ordered Sr0.75Ca0.25S [Cmmm] / r²SCAN+rVV10 / electron DOS effective mass 0.85 mₑ / effective DOS Nc (T = 300 K) 2e+19 cm⁻³ / energy distance from the lowest conduction band to the next 0.02 eV / effective hole mass 0.91 mₑ / hole DOS mass mdh 1.9 mₑ / hole effective density of states (Nv) at 300 K 6.5e+19 cm⁻³
K2LiGaBi2 [Ibam] / r²SCAN+rVV10 / B0 21 GPa
K2PbSb2 [Ibam] / HSE06 hybrid DFT / frequency of the lowest Γ-point optical mode (negative values denote imaginary frequencies) 30.14 1/cm
crystalline CuRe on amorphous Al2O3 with 2 O/nm² between them / r²SCAN with HSE06 band edges (remark: a learned potential made the glass; doubtful) / Schottky barrier height for holes 3.689 eV
SrCd2O3 [Immm] / DFT (PBEsol) / formation energy from the elements -1.59 eV/atom
ErPdSn [Pnma] / r2SCAN meta-GGA / plasma frequency ωp 3.91 eV / RMS Fermi velocity 5.63 ×10⁵ m/s / λ × ρ0 18.9 ×10⁻¹⁶ Ω m² / ωp,min 3.54 eV / maximum plasma energy ħω_p 4.40 eV / ρλ along the most favorable axis 14.7 ×10⁻¹⁶ Ω m²
ZnBeGe2N4 [I-4] / r2SCAN meta-GGA / ordinary refractive index 2.290 / n (E ∥ c) 2.319
NaPt2S3 [P6_3mc] / r2SCAN meta-GGA / Pt–S nearest-neighbor distance 2.33 Å / Na–S nearest-neighbor distance 2.94 Å
BaPtGe [Pnma] / r2SCAN meta-GGA / N(EF) with SOC 0.25 per eV per atom
Ta2Ni2Rh [P4/mbm] / r2SCAN meta-GGA / spectral reflectance R(λ) at 450 nm 53 % / spectral reflectance R(λ) at 550 nm 48 % / spectral reflectance R(λ) at 633 nm 47 % / spectral reflectance R(λ) at 650 nm 48 %
Y2ScIn9 [P4/mmm] / r2SCAN meta-GGA / density of states at the Fermi level 0.47 per eV per atom
Cr3AlC2 [P6_3/mmc] / r2SCAN meta-GGA / spectral reflectance R(λ) at 450 nm 44 % / spectral reflectance R(λ) at 550 nm 45 % / spectral reflectance R(λ) at 633 nm 47 % / spectral reflectance R(λ) at 650 nm 48 %
Zr3Cu4Si2/InP(001) stack / r2SCAN meta-GGA / interface energy per unit area 0.08 J/m²
CsYSe4 [P4/nbm], 300 K / r²SCAN+rVV10 / Λ_median of heat-carrying phonons 23 nm / median heat-carrier speed 2.0 km s⁻¹ / median lifetime of heat-carrying phonons 11 ps
ScSb3Te6 [R-3m] / r²SCAN+rVV10 / depth of the monolayer valence band maximum below the vacuum level 5.30 eV / electron affinity of an isolated layer 4.44 eV / single-layer thickness (outermost atoms, center to center) 7.52 Å / layer strain upon isolation from the bulk -0.3 % / interlayer distance in the bulk crystal 10.39 Å / nearest atom-pair distance across the interlayer gap 4.00 Å
C4H2N3S2 [P-1] / r²SCAN+rVV10 / distance to the convex hull 373 meV/atom / crystal binding energy relative to isolated atoms 4.84 eV/atom / crystal density 1.97 g/cc
ScRh4CuAl2 [P4/mmm] / r2SCAN meta-GGA / electric field gradient Vzz at Cu 1.01 ×10²¹ V/m² / asymmetry parameter η of the Cu EFG tensor 0.00 / Cu quadrupolar coupling constant CQ (absolute value) 5.36 MHz / Cu NQR frequency ν_NQR (highest line) 2.68 MHz
C14H12Br2O6Zn [C2/c] / r²SCAN+rVV10 / H–O nearest-neighbor distance 0.98 Å / H–C nearest-neighbor distance 1.08 Å / C–O nearest-neighbor distance 1.25 Å / closest C–C contact distance 1.38 Å / C–Br nearest-neighbor distance 1.90 Å / Zn–O nearest-neighbor distance 1.98 Å
AlWO4 [C2/m] / r²SCAN, quasi-harmonic to first order / average linear CTE at 300 K (r2SCAN) 3.9 ×10⁻⁶ K⁻¹ / mean linear CTE (300–1000 K, r2SCAN) 5.4 ×10⁻⁶ K⁻¹ / average Grüneisen parameter at 300 K (r2SCAN) 1.06 / thermal pressure coefficient αK_T at 300 K calculated with r²SCAN 3.02 MPa/K
Hf3TaS6Te2 [C2/m] / r²SCAN+rVV10 / D(E) averaged from about 0.4 eV below to about 0.4 eV above EF 0.348 states/eV per atom
BaAg2GeS4 [I-42m], neutral Ba vacancy, barium-rich environment / r2SCAN meta-GGA / E_f 5.74 eV
MnPd(110) on a BeS(110) substrate / r²SCAN+rVV10 / shortest distance across the interface 2.31 Å / interfacial dipole shift -0.33 eV
TiHf2S4Se2 [P-3m1] / vdW-DF-cx (remark: doubtful: the gap is so narrow that the bands may be inverted) / electron band mass 1.03 mₑ
La4NiSn8 [Pmm2], (001) facet, Sn-terminated, with La, 2 Sn, La, Sn, Sn, La and Ni beneath and, on the other side, Sn-terminated, with La beneath / r2SCAN meta-GGA / mean surface excess energy per unit area 0.93 J/m² / average tensile surface stress (τ11 + τ22)/2 -1.1 N/m
SrCdB2O5 [C2/c], at 600 K / r2SCAN meta-GGA / single-grain lattice thermal conductivity κl (a axis, 100 nm grain) 1.3 W/(m·K) / lattice thermal conductivity along the b axis within a single 100 nm grain 1.2 W/(m·K) / c-axis lattice thermal conductivity of a single 100 nm grain 1.2 W/(m·K)
Mn6O7F5 [P1] / r²SCAN+U / energy offset ΔE to the next same-spin valence band 0.01 eV
Nd2MoTe3O12 [Pnma] / r²SCAN+rVV10 / hole DOS mass mdh 5.0 mₑ / hole effective density of states (Nv) at 300 K 2.8e+20 cm⁻³ / energy spacing of the two uppermost valence bands 0.00 eV
C4H8Cl3MoO2 [P-1] / r²SCAN+rVV10 / distance to the convex hull 103 meV/atom / crystal binding energy relative to isolated atoms 4.23 eV/atom / crystal density 2.28 g/cc
LaTi11O20 [P-1] / r²SCAN+U / B0 153 GPa
GaAlNP [P3m1], at 1.5 GPa / HSE06 hybrid DFT / V/N 15.2 Å^3/atom
C10H14B2CdCl4N2O4 [P-1], free carriers (electrons) / HSE06 with spin–orbit coupling / thermoelectric power at 900 K and a carrier density of 1e+18 cm⁻³ -737 μV/K / thermoelectric power at 900 K and a carrier density of 1e+19 cm⁻³ -539 μV/K / thermoelectric power at 900 K and a carrier density of 1e+20 cm⁻³ -340 μV/K / thermoelectric power at 900 K and a carrier density of 1e+21 cm⁻³ -141 μV/K
LaTa7O19 (lanthanum heptatantalate) [P-6c2], free carriers (electrons) / r²SCAN with spin–orbit coupling / thermoelectric power at 600 K and a carrier density of 1e+18 cm⁻³ -682 μV/K / thermoelectric power at 600 K and a carrier density of 1e+19 cm⁻³ -484 μV/K / thermoelectric power at 600 K and a carrier density of 1e+20 cm⁻³ -288 μV/K / thermoelectric power at 600 K and a carrier density of 1e+21 cm⁻³ -108 μV/K